Q: What does r²SCAN give for Sc8P3Te3Se (space group R-3m)?
A: The ε″ (interband, 0.5 eV) is 37, the ε″ (interband, 0.75 eV) is 19, the ε″ (interband, 1 eV) is 12, the ε″ (interband, 1.25 eV) is 8.6, the ε″ (interband, 1.5 eV) is 7.9 and the ε″ (interband, 2 eV) is 8.5.

Task: estimate the r²SCAN result for MgPt2In (space group P4/mmm).
Answer: ε″ (interband, 0.5 eV) 26, ε″ (interband, 0.75 eV) 17, ε″ (interband, 1 eV) 13, ε″ (interband, 1.25 eV) 13, ε″ (interband, 1.5 eV) 12 and ε″ (interband, 2 eV) 13

Task: estimate the r²SCAN result for HfNb3Mo2 (space group P4/mmm).
Answer: ε″ (interband, 3 eV) 19 and ε″ (interband, 5 eV) 18

Q: What does r²SCAN give for cubic CaIn7 intermetallic (space group Fm-3m)?
A: The ε″ (interband, 0.5 eV) is 146, the ε″ (interband, 0.75 eV) is 114, the ε″ (interband, 1 eV) is 76, the ε″ (interband, 1.25 eV) is 39, the ε″ (interband, 1.5 eV) is 29 and the ε″ (interband, 2 eV) is 13.

Task: estimate the r²SCAN result for tetragonal Sc3RuAu2 intermetallic (space group P4/mmm).
Answer: ε″ (interband, 3 eV) 9.6 and ε″ (interband, 5 eV) 8.8

Task: estimate the r²SCAN result for Nb2Ni2Zn (space group P4/mbm).
Answer: ε″ (interband, 0.5 eV) 51, ε″ (interband, 0.75 eV) 42, ε″ (interband, 1 eV) 41, ε″ (interband, 1.25 eV) 36, ε″ (interband, 1.5 eV) 33 and ε″ (interband, 2 eV) 32

Q: What does r²SCAN give for FeAuAl2 (space group P4/mmm)?
A: The ε″ (interband, 0.5 eV) is 16, the ε″ (interband, 0.75 eV) is 25, the ε″ (interband, 1 eV) is 38, the ε″ (interband, 1.25 eV) is 31, the ε″ (interband, 1.5 eV) is 25 and the ε″ (interband, 2 eV) is 19.

Task: estimate the r²SCAN result for orthorhombic CaRhAl4 intermetallic (space group Pmma).
Answer: ε″ (interband, 0.5 eV) 27, ε″ (interband, 0.75 eV) 14, ε″ (interband, 1 eV) 9.4, ε″ (interband, 1.25 eV) 8.5, ε″ (interband, 1.5 eV) 15 and ε″ (interband, 2 eV) 33

Task: estimate the r²SCAN result for orthorhombic La2Au3Ga2 intermetallic (space group Cmcm).
Answer: ε″ (interband, 0.5 eV) 73, ε″ (interband, 0.75 eV) 52, ε″ (interband, 1 eV) 37, ε″ (interband, 1.25 eV) 26, ε″ (interband, 1.5 eV) 24 and ε″ (interband, 2 eV) 19

Q: What does r²SCAN give for Ru4Zn3 (space group I4/mmm)?
A: The ε″ (interband, 0.5 eV) is 50, the ε″ (interband, 0.75 eV) is 42, the ε″ (interband, 1 eV) is 27, the ε″ (interband, 1.25 eV) is 36, the ε″ (interband, 1.5 eV) is 42 and the ε″ (interband, 2 eV) is 41.

Q: What does r²SCAN give for orthorhombic YZr2P3 (yttrium zirconium phosphide) (space group Immm)?
A: The ε″ (interband, 0.5 eV) is 29, the ε″ (interband, 0.75 eV) is 27, the ε″ (interband, 1 eV) is 11, the ε″ (interband, 1.25 eV) is 7.2, the ε″ (interband, 1.5 eV) is 6.3 and the ε″ (interband, 2 eV) is 6.8.

Task: estimate the r²SCAN result for Ag2InGa (space group R-3m).
Answer: ε″ (interband, 0.5 eV) 67, ε″ (interband, 0.75 eV) 37, ε″ (interband, 1 eV) 27, ε″ (interband, 1.25 eV) 18, ε″ (interband, 1.5 eV) 13 and ε″ (interband, 2 eV) 13

Q: What does r²SCAN give for monoclinic LaMg3Co intermetallic (space group P2_1/m)?
A: The ε″ (interband, 0.5 eV) is 66, the ε″ (interband, 0.75 eV) is 69, the ε″ (interband, 1 eV) is 49, the ε″ (interband, 1.25 eV) is 37, the ε″ (interband, 1.5 eV) is 30 and the ε″ (interband, 2 eV) is 23.

Q: What does r²SCAN give for cubic PtIn2 intermetallic (space group Fm-3m)?
A: The ε″ (interband, 3 eV) is 12 and the ε″ (interband, 5 eV) is 3.8.

Q: What does r²SCAN give for orthorhombic Ca2ZnIn3 intermetallic (space group Pmm2)?
A: The ε″ (interband, 3 eV) is 11 and the ε″ (interband, 5 eV) is 4.8.

Task: estimate the r²SCAN result for BiZnF6 (space group R-3).
Answer: ε″ (interband, 0.5 eV) 0.00, ε″ (interband, 0.75 eV) 0.00, ε″ (interband, 1 eV) 0.00, ε″ (interband, 1.25 eV) 0.00, ε″ (interband, 1.5 eV) 0.00 and ε″ (interband, 2 eV) 2.0